Computed values

compound; space group; theory; remark; result
Mn3Pt; P-4m2; SevenNet-0 (machine-learned potential); doubtful; "cell volume 51.04 Å³; number of atoms in the cell 4; volume per atom 12.76 Å³"
KNpN2; C2/m; r2SCAN; -; cell volume (8 atoms) 140.2 Å³
ScGaN2; Fd-3m; PBEsol; -; "cell volume 657.9 Å³; number of formula units Z 16; volume per atom 10.28 Å³"
Y2Ir2Ga; C2/c; r2SCAN; -; "cell volume 405.2 Å³; number of atoms in the cell 20"
Ga2AlBN4; P3m1; vdW-DF3-opt1; -; "cell volume 79.07 Å³; number of formula units Z 1; volume per atom 9.883 Å³"
B-phase vanadium dioxide; -; PBE; -; "cell volume 274.2 Å³; number of formula units Z 8; volume per atom 11.42 Å³"
Ta3SbO10; Pmm2; RPBE; -; "cell volume (Z = 1) 203.2 Å³; volume per atom 14.51 Å³"
C8H16Cl2O4Pu; P-1; r²SCAN+rVV10; -; cell volume (Z = 2) 636.7 Å³
BaYCuNiO5; P4mm; PET-OMat-S (machine-learned potential); -; "cell volume 115.5 Å³; number of atoms in the cell 9"
gamma-zirconium monohydride; -; r²SCAN+rVV10; -; cell volume (4 atoms) 52.04 Å³
ThAuSi; P-6m2; r2SCAN; -; "cell volume 66.84 Å³; number of atoms in the cell 3"
TiCuAl4; Cmme; EAM (force field); doubtful: it relaxed to a cell whose proportions differ from the given one's by over 8%; "cell volume 425.1 Å³; number of atoms in the cell 24; volume per atom 17.71 Å³"
Cs5SiP3; Pnma; r²SCAN+rVV10; -; "cell volume 1288 Å³; number of formula units Z 4"
CoPdPt; P3m1; EAM (force field); -; "cell volume 40.90 Å³; number of atoms in the cell 3"
W3MoS8; P-6m2; PET-MAD-S 1.6+D3(BJ) (machine-learned potential); -; "cell volume (12 atoms) 215.2 Å³; volume per atom 17.93 Å³"
Ge10SnSi3C2; Cm; r2SCAN; -; cell volume (32 atoms) 631.5 Å³
NaSiBO4; Cc; r2SCAN; -; "cell volume 290.1 Å³; number of atoms in the cell 28; volume per atom 10.36 Å³"
CdSn2O2Cl2; C2/m; r²SCAN+rVV10; -; "cell volume (14 atoms) 295.4 Å³; volume per atom 21.10 Å³"
Pb2BiI; R-3m; PBEsol; -; "cell volume (hexagonal axes, Z = 3) 429.7 Å³; volume per atom 35.81 Å³"
ordered Mg0.2Cd0.4Zn0.4Te; R3m; PBE+D3(BJ); -; "cell volume (hexagonal axes, 30 atoms) 959.1 Å³; volume per atom 31.97 Å³"
TbPdIn; P-62m; r²SCAN+rVV10; -; "cell volume 193.0 Å³; number of formula units Z 3; volume per atom 21.45 Å³"
cobalt phosphoselenide; P213; PBEsol; -; cell volume (12 atoms) 168.3 Å³
Y5La3Sb8; R-3m; PBEsol; -; "cell volume (hexagonal axes) 1462 Å³; number of atoms in the cell 48"
ruthenium; Im-3m; r2SCAN; -; "cell volume 27.86 Å³; number of atoms in the cell 2; volume per atom 13.93 Å³"
Cs2CaThSe4; P2/m; r2SCAN; -; "cell volume (8 atoms) 277.7 Å³; volume per atom 34.71 Å³"
VW3Ge2Si6; Cm; PET-MAD-S 1.6 (machine-learned potential); -; "cell volume 325.5 Å³; number of atoms in the cell 24"
NiO2; Cmcm; r²SCAN+rVV10; -; "cell volume (Z = 4) 105.4 Å³; volume per atom 8.781 Å³"
CoAsTe; P213; r2SCAN; -; cell volume (12 atoms) 214.8 Å³
KCN; Pmmn; r2SCAN; -; "cell volume 135.4 Å³; number of atoms in the cell 6; volume per atom 22.57 Å³"
Ag4Al5; P-1; PBEsol; -; "cell volume (Z = 1) 145.7 Å³; volume per atom 16.19 Å³"
NaAcTl2; Fm-3m; r²SCAN+rVV10; -; cell volume (Z = 4) 489.1 Å³
B3PAsSb; P3m1; PBEsol; -; "cell volume 85.64 Å³; number of atoms in the cell 6"